First-principles data

r2SCAN predicts that SnAlSrH (space group P3m1) has a total magnetization of 0.00 μB per formula unit.

optB86b-vdW predicts that TeO$_2$ (space group P2$_1$/c) has a magnetic moment of 0.00 μB/formula unit.

r2SCAN gives B5CN4 (space group Immm) a net magnetic moment of 0.00 μB per formula unit.

r2SCAN predicts that ankerite (CaFeC$_2$O$_6$) has a net moment of 0.00 μB/formula unit.

HSE06 gives BaNb2O6 (space group Pbcn) a magnetic moment of 0.00 μB per formula unit.

EV93 predicts that Co$_2$Fe$_2$Cr$_3$ (space group Cm) (remark: another spin order may be lower) has a total spin moment per formula unit of 7.30 μB.

PBE gives AlTi$_3$ (space group I4/mmm) a total magnetic moment of 0.00 μB/formula unit.

r2SCAN+rVV10 predicts that SnSe (space group R-3m) has a total magnetic moment per formula unit of 0.00 μB.

r2SCAN+U gives NaNpO(PO4) (space group C2/c) a total spin moment of 3.00 μB/formula unit.

r2SCAN predicts that Bi$_2$GaLa (space group P6/mmm) has a total spin moment of 0.00 μB per formula unit.

r2SCAN predicts that SnNiCu$_2$S$_4$ (space group P1) has a net magnetic moment of 0.00 μB per formula unit.

r2SCANh predicts that cubic double perovskite TaAlSr$_2$O$_6$ has a magnetic moment per formula unit of 0.00 μB.

r2SCAN predicts that GaAlTe3 (space group Cc) has a magnetic moment of 0.00 μB per formula unit.

vdW-DF-cx predicts that IrK$_2$Cl$_2$Br$_4$ (space group C2/m) has a total spin moment of 0.00 μB per formula unit.

BEEF-vdW predicts that NiLaO$_2$ (space group P4/mmm) (remark: in its own antiferromagnetic order) has a net magnetisation per formula unit of 0.00 μB.

r2SCAN+rVV10 gives CoThGeH$_2$ (space group P-6m2) a total spin moment of 0.00 μB/formula unit.

r2SCAN+rVV10 gives Ni$_4$CuSe$_5$ (space group Cmc2$_1$) a net magnetic moment of 0.00 μB/formula unit.

PBE predicts that PtLa$_2$I$_2$ (space group P-3m1) has a total magnetization of 0.00 μB per formula unit.

r2SCAN predicts that RhPdTe$_2$ (space group Pmma) has a magnetic moment of 0.00 μB/formula unit.

EV93 predicts that Zr2Cr2AlC3 (space group P63/mmc) (remark: another spin order may be lower) has a total magnetic moment of 3.57 μB per formula unit.

r2SCAN gives FeNbGe$_2$ (space group P4/nmm) a net moment per formula unit of 0.00 μB.

PBE gives In$_4$Cu$_5$S$_9$ (space group C2) a magnetic moment of 0.00 μB/formula unit.

r2SCAN predicts that PrNaTe$_2$ (space group Fd-3m) (remark: 4f moments left out) has a total magnetic moment of 0.00 μB per formula unit.

r2SCAN+rVV10 gives MnGeAs$_2$ (space group I-42d) (remark: in its own antiferromagnetic order) a total spin moment per formula unit of 0.00 μB.